* Ca2Zn3Ge (space group Pmc21): r2SCAN volume-normalized absorption cross section of a small nanosphere in water (400–700 nm) 15 μm²/μm³, volume-normalized absorption cross section of a small nanosphere in water (700–1350 nm) 5.2 μm²/μm³
* VMnCo2 (space group P4/mmm): r2SCAN volume-normalized absorption cross section of a small nanosphere in water (400–700 nm) 9.2 μm²/μm³, volume-normalized absorption cross section of a small nanosphere in water (700–1350 nm) 3.2 μm²/μm³
* YFe4In (space group F-43m): r2SCAN volume-normalized absorption cross section of a small nanosphere in water (400–700 nm) 17 μm²/μm³, volume-normalized absorption cross section of a small nanosphere in water (700–1350 nm) 6.6 μm²/μm³
* La3IrPd2 (space group Cmmm): r2SCAN volume-normalized absorption cross section of a small nanosphere in water (400–700 nm) 16 μm²/μm³, volume-normalized absorption cross section of a small nanosphere in water (700–1350 nm) 7.0 μm²/μm³
* Pd2Cu5Ag (space group I4/mmm): r2SCAN volume-normalized absorption cross section of a small nanosphere in water (400–700 nm) 22 μm²/μm³, volume-normalized absorption cross section of a small nanosphere in water (700–1350 nm) 5.0 μm²/μm³
* La5Sn3O (space group P63/mcm): r2SCAN volume-normalized absorption cross section of a small nanosphere in water (400–700 nm) 16 μm²/μm³, volume-normalized absorption cross section of a small nanosphere in water (700–1350 nm) 6.3 μm²/μm³
* Pd6Cu5Ga (space group Cmmm): r2SCAN volume-normalized absorption cross section of a small nanosphere in water (400–700 nm) 20 μm²/μm³, volume-normalized absorption cross section of a small nanosphere in water (700–1350 nm) 4.6 μm²/μm³
* Co4ZnAl5 (space group P4/mmm): r2SCAN volume-normalized absorption cross section of a small nanosphere in water (400–700 nm) 16 μm²/μm³, volume-normalized absorption cross section of a small nanosphere in water (700–1350 nm) 5.2 μm²/μm³
* FrEuF3 (space group Pm-3m): r2SCAN volume-normalized absorption cross section of a small nanosphere in water (400–700 nm) 6.3 μm²/μm³, volume-normalized absorption cross section of a small nanosphere in water (700–1350 nm) 0.50 μm²/μm³
* Cu2Au8Zn (space group C2/m): r2SCAN volume-normalized absorption cross section of a small nanosphere in water (400–700 nm) 31 μm²/μm³, volume-normalized absorption cross section of a small nanosphere in water (700–1350 nm) 1.3 μm²/μm³
* Nb4RuIr3 (space group Pmmm): r2SCAN volume-normalized absorption cross section of a small nanosphere in water (400–700 nm) 7.8 μm²/μm³, volume-normalized absorption cross section of a small nanosphere in water (700–1350 nm) 6.3 μm²/μm³
* Mo3Rh3Pt2 (space group Pmmm): r2SCAN volume-normalized absorption cross section of a small nanosphere in water (400–700 nm) 7.5 μm²/μm³, volume-normalized absorption cross section of a small nanosphere in water (700–1350 nm) 2.4 μm²/μm³
* ordered Zr2.5Ti0.5Pd2 (space group P4/mmm): r2SCAN volume-normalized absorption cross section of a small nanosphere in water (400–700 nm) 23 μm²/μm³, volume-normalized absorption cross section of a small nanosphere in water (700–1350 nm) 4.2 μm²/μm³
* antifluorite diberyllium boride: r2SCAN volume-normalized absorption cross section of a small nanosphere in water (400–700 nm) 13 μm²/μm³, volume-normalized absorption cross section of a small nanosphere in water (700–1350 nm) 0.68 μm²/μm³
* Ni3Pt2Ga8 (space group Cmmm): r2SCAN volume-normalized absorption cross section of a small nanosphere in water (400–700 nm) 20 μm²/μm³, volume-normalized absorption cross section of a small nanosphere in water (700–1350 nm) 3.9 μm²/μm³
* FePd4Au3 (space group P4/mmm): r2SCAN volume-normalized absorption cross section of a small nanosphere in water (400–700 nm) 17 μm²/μm³, volume-normalized absorption cross section of a small nanosphere in water (700–1350 nm) 3.5 μm²/μm³